First-principles data

Y3Ga5O12 in Ia-3d, O_i defect by r2SCAN with HSE06 band edges (remark: further charges may be stable) → zero phonon line (hole capture at charge -2) 3.34 eV, relaxation energy (hole capture at charge -2) 1.62 eV, mean phonon energy (hole capture at charge -2) 34 meV, lower bound on the Huang Rhys factor (hole capture at charge -2) 47.5, classical barrier to nonradiative capture (hole capture at charge -2) 0.46 eV, emission peak if radiative (hole capture at charge -2) 1.72 eV
MgMoTeO6 in P2_12_12, Tm_Te defect by r2SCAN+rVV10 with HSE06 band edges → zero phonon line (electron capture at charge 0) 2.55 eV, relaxation energy (electron capture at charge 0) 1.28 eV, mean phonon energy (electron capture at charge 0) 42 meV, lower bound on the Huang Rhys factor (electron capture at charge 0) 30.7, classical barrier to nonradiative capture (electron capture at charge 0) 0.31 eV, emission peak if radiative (electron capture at charge 0) 1.27 eV
SrTiO3 in R-3c, V_Ti defect by r2SCAN with HSE06 band edges (remark: further charges may be stable; By its imaginary polar vibration the perfect crystal would distort at 0 K, and these numbers are for the undistorted form) → zero phonon line (electron capture at charge +1) 2.27 eV, relaxation energy (electron capture at charge +1) 1.12 eV, mean phonon energy (electron capture at charge +1) 95 meV, lower bound on the Huang Rhys factor (electron capture at charge +1) 11.8, classical barrier to nonradiative capture (electron capture at charge +1) 0.29 eV, emission peak if radiative (electron capture at charge +1) 1.15 eV
w-AlN, Fe_Al defect by DFT-HSE06 → zero phonon line (hole capture at charge -1) 3.30 eV, relaxation energy (hole capture at charge -1) 0.68 eV, mean phonon energy (hole capture at charge -1) 87 meV, lower bound on the Huang Rhys factor (hole capture at charge -1) 7.9, classical barrier to nonradiative capture (hole capture at charge -1) 2.51 eV, emission peak if radiative (hole capture at charge -1) 2.62 eV
LiGeBO4 in I-4, Mn on Li's site by r2SCAN with HSE06 band edges (remark: further charges may be stable) → zero phonon line (electron capture at charge +2) 5.28 eV, relaxation energy (electron capture at charge +2) 1.42 eV, mean phonon energy (electron capture at charge +2) 75 meV, lower bound on the Huang Rhys factor (electron capture at charge +2) 19.0, emission peak if radiative (electron capture at charge +2) 3.85 eV
Ba2Hf3O8 in C2/m, Al on Hf's site, site 4h at 0 0.26 0.5 by r2SCAN with HSE06 band edges → zero phonon line (electron capture at charge 0) 4.57 eV, relaxation energy (electron capture at charge 0) 1.51 eV, mean phonon energy (electron capture at charge 0) 47 meV, lower bound on the Huang Rhys factor (electron capture at charge 0) 32.5, classical barrier to nonradiative capture (electron capture at charge 0) 1.55 eV, emission peak if radiative (electron capture at charge 0) 3.06 eV
Bi2Al4O9 in Pbam, interstitial Al by r2SCAN with HSE06 band edges (remark: further charges may be stable) → zero phonon line (hole capture at charge +2) 2.74 eV, relaxation energy (hole capture at charge +2) 1.22 eV, emission peak if radiative (hole capture at charge +2) 1.52 eV, emission width at 300 K (hole capture at charge +2) 0.67 eV
CuP2Se in Pbca, N on Se's site by r2SCAN+rVV10 with HSE06 band edges → zero phonon line (hole capture at charge -1) 0.74 eV, relaxation energy (hole capture at charge -1) 0.10 eV, mean phonon energy (hole capture at charge -1) 29 meV, lower bound on the Huang Rhys factor (hole capture at charge -1) 3.5, classical barrier to nonradiative capture (hole capture at charge -1) 1.04 eV, emission peak if radiative (hole capture at charge -1) 0.64 eV
Ba3NF3 in P21/m, Eu on Ba's site, site 2e at 0.08 0.25 0.37 by r2SCAN with HSE06 band edges → zero phonon line (hole capture at charge 0) 1.34 eV, classical barrier to nonradiative capture (hole capture at charge 0) 0.22 eV
CeSiO4 in I41/amd, interstitial O by r2SCAN with HSE06 band edges → zero phonon line (electron capture at charge +1) 2.16 eV, relaxation energy (electron capture at charge +1) 1.10 eV, mean phonon energy (electron capture at charge +1) 51 meV, lower bound on the Huang Rhys factor (electron capture at charge +1) 21.5, classical barrier to nonradiative capture (electron capture at charge +1) 0.25 eV, emission peak if radiative (electron capture at charge +1) 1.05 eV
Cu3PSe4 in I-42m, Cr on Cu's site, site 4d at 0 0.5 0.25 by r2SCAN with HSE06 band edges → zero phonon line (hole capture at charge 0) 0.65 eV, relaxation energy (hole capture at charge 0) 0.05 eV, emission peak if radiative (hole capture at charge 0) 0.60 eV, emission width at 300 K (hole capture at charge 0) 0.11 eV
TiSnO4 in I4_1md, Al_Ti defect by r2SCAN with HSE06 band edges (remark: further charges may be stable) → zero phonon line (electron capture at charge 0) 2.88 eV, relaxation energy (electron capture at charge 0) 1.11 eV, mean phonon energy (electron capture at charge 0) 59 meV, lower bound on the Huang Rhys factor (electron capture at charge 0) 18.7, classical barrier to nonradiative capture (electron capture at charge 0) 0.71 eV, emission peak if radiative (electron capture at charge 0) 1.78 eV